{"formula": "Zr2MoO7", "sg": "P-1", "xc": "r²SCAN+rVV10", "formation energy [eV per atom]": -3.1}